DFT results

Compound & Symmetry & Method & Remark & Result \\
\hline
Mn3Co2 & R-3m, #166 & DFT-r2SCAN & - & logarithmic derivative of the magnetic moment with respect to volume 0.73; K 123 GPa \\
Zr5Pd3 & Pmmm, #47 & DFT-r2SCAN & - & crystallographic density Dx 8.16 g/cm³ \\
film of crystalline Ta3AlC4 on Al2O3, with 4.5 O/nm² at the interface & - & r2SCAN with HSE06 band edges & a learned potential made the glass; doubtful & φBp 4.338 eV \\
Cs2TiTeSe2 & Cmcm & r2SCAN+rVV10 & - & avg. Bader charge (Cs) 0.78 e; avg. Bader charge (Ti) 1.66 e; avg. Bader charge (Te) -1.07 e; avg. Bader charge (Se) -1.08 e \\